{"formula": "Ca7As3N2", "sg": "Cmmm", "xc": "r2SCAN+rVV10", "unscreened free-carrier plasma energy ħω_p [eV]": 1.99, "minimum unscreened plasma energy over polarizations [eV]": 1.62, "lowest plasmon frequency [eV]": 6.33, "percentage of solar radiation absorbed by an opaque slab [%]": 75, "visible transmittance T_vis at a film thickness of 10 nm [%]": 78, "spectral extent of optical hyperbolicity [eV]": 0.05}
{"formula": "La-Ag-Au compound La2AgAu", "sg": "P21/m", "xc": "r2SCAN", "unscreened free-carrier plasma energy ħω_p [eV]": 2.56, "minimum unscreened plasma energy over polarizations [eV]": 2.36, "lowest plasmon frequency [eV]": 10.97, "LSPR quality factor −ε′/ε″ (λ = 633 nm)": 0.61, "percentage of solar radiation absorbed by an opaque slab [%]": 38, "visible transmittance T_vis at a film thickness of 10 nm [%]": 37}
{"formula": "Sc-Pd-Sn compound ScPd5Sn", "sg": "P4/mmm", "xc": "r2SCAN", "unscreened free-carrier plasma energy ħω_p [eV]": 4.12, "lowest plasmon frequency [eV]": 9.14, "LSPR quality factor −ε′/ε″ (λ = 633 nm)": 0.02, "percentage of solar radiation absorbed by an opaque slab [%]": 43, "visible transmittance T_vis at a film thickness of 10 nm [%]": 16, "spectral extent of optical hyperbolicity [eV]": 0.00}
{"formula": "Sr-Ga-Sn compound Sr2GaSn", "sg": "P21/m", "xc": "r2SCAN", "unscreened free-carrier plasma energy ħω_p [eV]": 2.17, "minimum unscreened plasma energy over polarizations [eV]": 1.18, "lowest plasmon frequency [eV]": 11.14, "percentage of solar radiation absorbed by an opaque slab [%]": 57, "visible transmittance T_vis at a film thickness of 10 nm [%]": 28, "spectral extent of optical hyperbolicity [eV]": 0.23}
{"formula": "Sr2Pd4AuAs3 (strontium palladium gold arsenide)", "sg": "P-4m2", "xc": "r2SCAN", "unscreened free-carrier plasma energy ħω_p [eV]": 4.21, "minimum unscreened plasma energy over polarizations [eV]": 3.04, "lowest plasmon frequency [eV]": 13.09, "LSPR quality factor −ε′/ε″ (λ = 633 nm)": 0.23, "percentage of solar radiation absorbed by an opaque slab [%]": 45, "visible transmittance T_vis at a film thickness of 10 nm [%]": 41}
{"formula": "Ti8CO4", "sg": "P-4m2", "xc": "r2SCAN", "unscreened free-carrier plasma energy ħω_p [eV]": 2.25, "lowest plasmon frequency [eV]": 13.24, "LSPR quality factor −ε′/ε″ (λ = 633 nm)": 0.32, "percentage of solar radiation absorbed by an opaque slab [%]": 38, "visible transmittance T_vis at a film thickness of 10 nm [%]": 22, "spectral extent of optical hyperbolicity [eV]": 0.00}
{"formula": "Co-Pt compound CoPt3", "sg": "Pmm2", "xc": "r2SCAN", "unscreened free-carrier plasma energy ħω_p [eV]": 5.78, "minimum unscreened plasma energy over polarizations [eV]": 4.92, "LSPR quality factor −ε′/ε″ (λ = 633 nm)": 0.59, "percentage of solar radiation absorbed by an opaque slab [%]": 28, "visible transmittance T_vis at a film thickness of 10 nm [%]": 17, "spectral extent of optical hyperbolicity [eV]": 0.00}
{"formula": "Zr2NiGe (zirconium nickel germanide)", "sg": "P21/m", "xc": "r2SCAN", "unscreened free-carrier plasma energy ħω_p [eV]": 3.29, "minimum unscreened plasma energy over polarizations [eV]": 2.74, "lowest plasmon frequency [eV]": 17.08, "percentage of solar radiation absorbed by an opaque slab [%]": 47, "visible transmittance T_vis at a film thickness of 10 nm [%]": 32, "spectral extent of optical hyperbolicity [eV]": 0.00}
{"formula": "Sc6CP2S3", "sg": "C2/m", "xc": "r2SCAN", "unscreened free-carrier plasma energy ħω_p [eV]": 3.96, "minimum unscreened plasma energy over polarizations [eV]": 3.53, "lowest plasmon frequency [eV]": 1.41, "width of the transparent window on the high-energy side of the plasmon [eV]": 0.00, "percentage of solar radiation absorbed by an opaque slab [%]": 61, "visible transmittance T_vis at a film thickness of 10 nm [%]": 50}
{"formula": "Y-Cu compound Y3Cu5", "sg": "Cmcm", "xc": "r2SCAN", "unscreened free-carrier plasma energy ħω_p [eV]": 3.19, "minimum unscreened plasma energy over polarizations [eV]": 2.30, "lowest plasmon frequency [eV]": 12.97, "LSPR quality factor −ε′/ε″ (λ = 633 nm)": 1.1, "percentage of solar radiation absorbed by an opaque slab [%]": 33, "visible transmittance T_vis at a film thickness of 10 nm [%]": 40}
{"formula": "La2Ni4ZnP3", "sg": "P-4m2", "xc": "r2SCAN", "unscreened free-carrier plasma energy ħω_p [eV]": 3.48, "minimum unscreened plasma energy over polarizations [eV]": 2.72, "lowest plasmon frequency [eV]": 15.61, "percentage of solar radiation absorbed by an opaque slab [%]": 49, "visible transmittance T_vis at a film thickness of 10 nm [%]": 33, "spectral extent of optical hyperbolicity [eV]": 0.00}
{"formula": "Na-Sr-Zn compound Na2Sr2Zn", "sg": "I4/mmm", "xc": "r2SCAN", "unscreened free-carrier plasma energy ħω_p [eV]": 3.30, "minimum unscreened plasma energy over polarizations [eV]": 3.08, "lowest plasmon frequency [eV]": 6.92, "LSPR quality factor −ε′/ε″ (λ = 633 nm)": 2.1, "percentage of solar radiation absorbed by an opaque slab [%]": 25, "visible transmittance T_vis at a film thickness of 10 nm [%]": 64}
{"formula": "La3RhC4 (lanthanum rhodium carbide)", "sg": "C2/m", "xc": "r2SCAN", "unscreened free-carrier plasma energy ħω_p [eV]": 2.16, "minimum unscreened plasma energy over polarizations [eV]": 1.84, "lowest plasmon frequency [eV]": 12.99, "LSPR quality factor −ε′/ε″ (λ = 633 nm)": 0.29, "percentage of solar radiation absorbed by an opaque slab [%]": 49, "visible transmittance T_vis at a film thickness of 10 nm [%]": 46}
{"formula": "Dy-Au-Sn compound DyAuSn", "sg": "P63mc", "xc": "r2SCAN", "unscreened free-carrier plasma energy ħω_p [eV]": 1.64, "minimum unscreened plasma energy over polarizations [eV]": 1.09, "lowest plasmon frequency [eV]": 13.43, "percentage of solar radiation absorbed by an opaque slab [%]": 49, "visible transmittance T_vis at a film thickness of 10 nm [%]": 14, "spectral extent of optical hyperbolicity [eV]": 0.00}
{"formula": "Sc-Zr-Ga compound Sc2ZrGa4", "sg": "I4/mmm", "xc": "r2SCAN", "unscreened free-carrier plasma energy ħω_p [eV]": 4.49, "minimum unscreened plasma energy over polarizations [eV]": 4.27, "lowest plasmon frequency [eV]": 14.55, "percentage of solar radiation absorbed by an opaque slab [%]": 49, "visible transmittance T_vis at a film thickness of 10 nm [%]": 29, "spectral extent of optical hyperbolicity [eV]": 0.00}
{"formula": "La6NTe5", "sg": "C2/m", "xc": "r2SCAN+rVV10", "unscreened free-carrier plasma energy ħω_p [eV]": 2.72, "minimum unscreened plasma energy over polarizations [eV]": 2.59, "lowest plasmon frequency [eV]": 11.01, "percentage of solar radiation absorbed by an opaque slab [%]": 63, "visible transmittance T_vis at a film thickness of 10 nm [%]": 72, "spectral extent of optical hyperbolicity [eV]": 0.00}